Simulation summary

Task: estimate the r²SCAN-L result for cubic Hf4Ir4BiSb3 (No. 215).
Answer: unit-cell volume 255.3 Å³ and number of atoms in the cell 12

Q: What does r2SCAN meta-GGA give for monoclinic Si2GeN4 (No. 11)?
A: The volume of the conventional unit cell (14 atoms) is 154.2 Å³.

Task: estimate the r²SCAN+rVV10 result for orthorhombic Fr2Pd3NpS6 (No. 69).
Answer: volume of the conventional unit cell 2558 Å³ and number of formula units Z 8

Task: estimate the DFT-LDA result for tetragonal V2Sn (No. 139).
Answer: volume of the conventional unit cell 89.80 Å³, number of atoms in the cell 6 and volume per atom 14.97 Å³

Q: What does r2SCAN meta-GGA give for tetragonal Ni8Zn (No. 139)?
A: The volume of the unit cell (Z = 2) is 192.8 Å³.

Task: estimate the r2SCAN meta-GGA result for monoclinic tungsten(VI) oxide (WO3) (No. 14).
Answer: conventional cell volume (Z = 4) 214.7 Å³

Q: What does B3LYP give for cubic europium(II,III) sulfide (Eu3S4) (No. 220)?
A: The unit cell volume is 698.6 Å³ and the number of atoms in the cell is 28.

Task: estimate the PBE+D3(BJ) result for trigonal PbSiN2 (No. 156).
Answer: cell volume 60.17 Å³ and number of formula units Z 1

Q: What does r²SCAN+rVV10 give for TiTeSe4 (P2/m)?
A: The unit-cell volume (6 atoms) is 150.8 Å³.

Q: What does r2SCAN meta-GGA give for rhombohedral ScZrAl2 (No. 160)?
A: The unit-cell volume (hexagonal axes, 60 atoms) is 1159 Å³.

Q: What does r2SCAN meta-GGA give for orthorhombic SrAu3In3 (No. 59)?
A: The unit cell volume (14 atoms) is 328.4 Å³.

Q: What does r2SCAN meta-GGA give for NbOs3B2 (P6/mmm)?
A: The unit cell volume (6 atoms) is 74.94 Å³.

Q: What does r2SCAN meta-GGA give for La2NiPt (P21/m)?
A: The unit cell volume is 193.0 Å³, the number of atoms in the cell is 8 and the volume per atom is 24.12 Å³.

Q: What does r²SCAN+rVV10 give for rhombohedral thallium tin trichloride (TlSnCl3) (No. 148)?
A: The volume of the unit cell (hexagonal axes, Z = 6) is 938.1 Å³.

Task: estimate the r²SCAN+D3(BJ) result for C12H16Cl2AuN4O2 (P-1).
Answer: unit cell volume (Z = 1) 369.6 Å³

Q: What does DFT (PBEsol) give for Cu2ZnSnS4 (I-42m)?
A: The unit cell volume (16 atoms) is 310.9 Å³.

Q: What does DFT (PBEsol) give for tetragonal Sc2Pt8P (No. 123)?
A: The cell volume is 168.8 Å³ and the number of formula units Z is 1.

Task: estimate the r²SCAN+rVV10 result for orthorhombic C4H8Br4O2Sn (No. 60).
Answer: conventional cell volume (76 atoms) 1078 Å³

Q: What does r²SCAN+U give for cubic CeFeF6 (No. 225)?
A: The conventional cell volume is 610.9 Å³ and the number of formula units Z is 4.

Task: estimate the PET-OMAD-S (machine-learned potential) result for monoclinic Sc2GaN3 (No. 12).
Answer: cell volume V 254.6 Å³ and number of formula units Z 4

Task: estimate the MACE-MPA-0 (machine-learned potential) result for monoclinic ScBiO3 (No. 9).
Answer: unit cell volume 572.4 Å³, number of formula units Z 8 and volume per atom 14.31 Å³

Task: estimate the r2SCAN meta-GGA result for monoclinic In5P4Sb (No. 8).
Answer: unit cell volume 548.5 Å³ and number of formula units Z 2

Q: What does PET-OMAD-S (machine-learned potential) give for monoclinic Mg4TaNbN6 (No. 8)?
A: The unit cell volume is 315.4 Å³, the number of formula units Z is 2 and the volume per atom is 13.14 Å³.

Q: What does r²SCAN+rVV10 give for CsScMnCl6 (P312)?
A: The volume of the conventional unit cell (9 atoms) is 283.0 Å³.

Task: estimate the HSE06 hybrid DFT result for TaRuFeIn (F-43m).
Answer: volume of the conventional unit cell (16 atoms) 239.5 Å³

Task: estimate the DFT (PBE) result for InGa3AlAs5 (Cm).
Answer: volume of the conventional unit cell (20 atoms) 498.1 Å³

Q: What does r2SCAN meta-GGA give for hexagonal Ca5InAl5 (No. 187)?
A: The unit cell volume is 280.1 Å³ and the number of atoms in the cell is 11.

Q: What does revPBE give for monoclinic ordered Sn0.5Ge0.5Se (No. 8)?
A: The volume of the conventional unit cell is 225.1 Å³, the number of atoms in the cell is 8 and the volume per atom is 28.14 Å³.

Q: What does DFT (PBE) give for monoclinic manganese chloride (MnCl2) (No. 12)?
A: The unit cell volume is 681.9 Å³ and the number of atoms in the cell is 30.

Q: What does r2SCAN meta-GGA give for orthorhombic Ca2Ni3Si8 (No. 38)?
A: The volume of the conventional unit cell (26 atoms) is 409.2 Å³.

Task: estimate the r2SCAN meta-GGA result for monoclinic ZrPtNi3Pd (No. 9).
Answer: conventional cell volume (Z = 4) 325.4 Å³ and volume per atom 13.56 Å³

Q: What does PET-OMat-S (machine-learned potential) give for Zr5In2N3 (R-3m)?
A: The conventional cell volume (hexagonal axes) is 496.1 Å³, the number of atoms in the cell is 30 and the volume per atom is 16.54 Å³.